Simulation summary

SevenNet-l3i5+D3(BJ) (machine-learned potential) predicts that LaLu2YO6 in Pm has a unit cell volume (10 atoms) of 137.5 Å³.

DFT (r2SCAN) predicts that La4Y4Sc in I4/mmm has a unit cell volume of 614.1 Å³ and a number of formula units Z of 2.

rVV10 gives C7H5N in Pc a volume of the conventional unit cell (Z = 2) of 264.3 Å³.

rVV10 predicts that β-O (remark: doubtful: two programs disagree under rVV10) has a unit cell volume (hexagonal axes, 6 atoms) of 106.0 Å³.

AM05 gives Nb4InGa in C2/m a unit-cell volume of 214.4 Å³, a number of formula units Z of 2 and a volume per atom of 17.87 Å³.

DFT (r2SCAN) gives PrCd3 in Fm-3m a unit cell volume (Z = 4) of 386.7 Å³.

rVV10 gives CuAlSe2 in C2 a volume of the conventional unit cell (8 atoms) of 175.1 Å³.

DFT (r2SCAN) predicts that Ra3PdNH3 in P63/m has a unit cell volume (Z = 2) of 369.0 Å³ and a volume per atom of 23.06 Å³.

DFT (PBEsol) predicts that L12 CrPt3 has a conventional cell volume of 57.51 Å³ and a number of formula units Z of 1.

DFT (PBE) gives GaSb2 in Pa-3 a unit-cell volume (12 atoms) of 325.5 Å³.

DFT (r2SCAN) gives Ga3AsSb2 in I-4m2 a unit-cell volume (Z = 2) of 321.4 Å³.

r²SCAN+D3(BJ)+SOC predicts that Ca2LaTaO6 in C2/m has a unit cell volume (20 atoms) of 282.9 Å³ and a volume per atom of 14.15 Å³.

r²SCAN+rVV10 gives CuAlCr2Se4 in I-4 a volume of the conventional unit cell (16 atoms) of 362.2 Å³.

r²SCAN+rVV10 gives Cs2BiSb2 in Fmmm a volume of the unit cell (40 atoms) of 1900 Å³.

DFT (PBE) predicts that SiNbCN in P4/mmm has a volume of the conventional unit cell (Z = 1) of 42.20 Å³ and a volume per atom of 10.55 Å³.

hybrid DFT (HSE06) predicts that UCr4C4 in I4/m has a cell volume (18 atoms) of 182.5 Å³.